Computed values

CaRu2SiGe (space group I4mm) by LDA -> density of states within about 0.4 eV of the Fermi energy 0.464 states/eV per atom
lanthanum copper oxysulfide (space group P4/nmm), copper vacancy (V_{Cu}) by r²SCAN with HSE06 band edges -> (0/-) thermodynamic transition level above the valence band edge 0.04 eV, (0/-) thermodynamic transition level below the conduction band edge 2.85 eV
cesium bismuth manganese sulfide Cs₂Bi₂MnS₅ (space group Pnma), (100) slab, top layer Cs, then Cs and S, from the bulk band edges by r²SCAN+rVV10 -> valence band maximum below the vacuum level 2.47 eV
silver rhodium silicide AgRh₂Si (space group P4/mmm) by MACE-MPA-0 (machine-learned potential) (remark: without LO-TO splitting) -> highest Γ-point phonon frequency 301 1/cm
Sm₄O₄Se₃ (space group Amm2) by r2SCAN -> mean energy of the longitudinal polar phonons 33 meV
Mg₃RhAg₂ intermetallic (space group P4/mmm), manganese replacing magnesium (Mn_{Mg}) (13-fold site), 1 in 12 by r2SCAN -> substitutional energy 0.30 eV
CaCoP4O12 (space group C2/c), at 300 K by r²SCAN+U -> 50% thermal conductivity accumulation frequency 50 1/cm
MnZn2 (space group Fd-3m) by r2SCAN -> largest site-resolved magnetic moment 4.08 μ_B, J_s 0.00 T, magnitude of the spin polarization at the Fermi level 0.00 %, lowest energy among non-FM spin configurations, referenced to FM -71 meV per magnetic atom
Ba₂Mn₂TiSi₂O₉(PO₄) (space group P-1) by r²SCAN+U -> C44 31.3 GPa, C55 35.3 GPa, C66 42.0 GPa, C14 7.2 GPa, C15 4.2 GPa, C16 3.1 GPa
Y₆SbTe₅ (space group C2/m) by r²SCAN+rVV10 -> plasma frequency 4.47 eV, rms electron group velocity at E_F 6.64 ×10⁵ m/s, ρλ 17.2 ×10⁻¹⁶ Ω m², minimum unscreened plasma frequency 4.24 eV, highest plasma frequency ω_p in any direction 4.66 eV, figure of merit ρλ along the optimal transport axis 16.2 ×10⁻¹⁶ Ω m²
gallium aluminum antimonide GaAlSb₂ (space group P-4m2), neutral antimony vacancy (V_{Sb}) (next to 2 Al and 2 Ga), 48-atom cell, from the pure elements by PBEsol+D3 (remark: doubtful: it includes the strain energy of another functional's geometry) -> defect formation energy 3.34 eV
Hg₂Mg₃S₄Se (space group R3m) by SevenNet-0 (machine-learned potential) -> volume 25.4 Å3/atom
lanthanum titanium vanadium sulfide La₂TiVS₆ (space group P2₁/c) by r2SCAN -> conduction-band effective mass 1.90 mₑ
thallium dysprosium zirconium selenide Tl₂Dy₂ZrSe₆ (space group C2/m) by r²SCAN+rVV10 -> volume 29.4 Å3/atom
ZrNbCAs (space group P-3m1), P-3m1 order with 15% unlike pairs by PBEsol -> density of states within about 0.4 eV of the Fermi energy 0.382 states/eV per atom
Ca₂BiO₂(AsO₄) (space group Cmc2₁) by r2SCAN -> m_h* along c 5.6 mₑ, hole mass along the b-axis 8.5 mₑ, m_h* (∥ a) 19 mₑ
Ta₃Ga₂ intermetallic (space group P4/mbm) by r2SCAN -> absorption cross section per unit volume of a small sphere in water from 400 to 700 nm 13 μm²/μm³, absorption cross section per unit volume of a small sphere in water from 700 to 1350 nm 5.4 μm²/μm³
Al2TeS4 (space group I4/m) by r2SCAN -> formation energy -0.87 eV per atom
jadeite (NaAlSi₂O₆) by r2SCAN -> calculated band-gap energy 6.35 eV
PdAuF6 (space group P21/c) by r²SCAN shifted to the HSE06 gap -> calculated absorption onset relative to the band gap 0.58 eV, direct absorption onset at α = 10 μm⁻¹ 2.36 eV, direct-transition absorption coefficient α(589 nm) 0.00 per μm, maximum theoretical PV efficiency for a 0.5-micrometer-thick absorber (direct absorption only) 12.7 %
strontium actinium aluminum sulfide SrAcAlS₄ (space group P2₁/m) by r²SCAN+rVV10 -> first-neighbor distance r(Al–S) 2.22 Å, first-neighbor distance r(Ac–S) 2.96 Å, first-neighbor distance r(Sr–S) 2.97 Å
Sr4Pd3Si (space group Pmm2) by r2SCAN -> ε_1 at 633 nm 1.1, imaginary part of the dielectric constant at a wavelength of 633 nm 12
NaAsS₂ (space group P2₁/c), free holes by HSE06 + spin-orbit coupling -> highest power factor normalised by the relaxation time at room temperature 9.3 ×10¹⁰ W/(m K² s), highest power factor normalised by the relaxation time at 600 K 20 ×10¹⁰ W/(m K² s), highest power factor normalised by the relaxation time at 900 K 24 ×10¹⁰ W/(m K² s)
Rh3Zn2Sn (space group P-3m1) by r2SCAN -> worst-axis ρ_0λ 26.5 ×10⁻¹⁶ Ω m²
thallium scandium tin chloride TlScSn₂Cl₈ (space group P-1) by r²SCAN+rVV10 -> number of electrons in occupied 6s states per Tl atom 2.0, normalized first moment of the occupied Tl 6s projected density of states about the VBM -3.14 eV, number of electrons in occupied 6p states per Tl atom 0.7, number of electrons in occupied 3d states per Sc atom 1.5, number of electrons in occupied 5s states per Sn atom 1.9, normalized first moment of the occupied Sn 5s projected density of states about the VBM -4.37 eV
scandium platinum selenide Sc₂PtSe (space group Cmcm) by r2SCAN -> N(E_F) with SOC 0.54 per eV per atom
TiB(001) with a Pt(100) overlayer by r²SCAN+rVV10 -> separation work 5.92 J/m2, shortest interfacial contact distance 2.13 Å, contact potential 2.26 eV
Cd₃SiAs₂S₂ (space group P-4m2) by r2SCAN -> E_b (hydrogenic donor) 11.2 meV, hydrogenic donor radius 54.4 Å, static dielectric constant for point-charge screening 11.8
TaFe₂Pd₉ intermetallic (space group P4/mmm) by r2SCAN -> magnetic moment per atom 0.00 μB/atom
In₄Se₃S (space group P6₃mc) by r²SCAN+rVV10 -> conduction-band effective mass 0.14 mₑ
film of NiAl(110) on baddeleyite-structured HfO₂(−111) by r²SCAN+rVV10 with HSE06 band edges -> electron Schottky barrier 1.95 eV
strontium lanthanum thorium nitride SrLa₂ThN₄ (space group Fmm2) by r2SCAN -> average Bader volume of Sr 17.2 Å³, average Bader volume of La 20.2 Å³, average Bader volume of Th 20.1 Å³, average Bader volume of N 17.6 Å³